First-principles data

| formula | symmetry | method | result |
|---|---|---|---|
| Ga2TeSe2 | I41md | HSE | calculated band-gap energy 2.5 eV |
| TiTaCu | P4/nmm | optPBE-vdW | electronic density of states near the Fermi level (within about 0.2 eV) 0.968 states/eV per atom |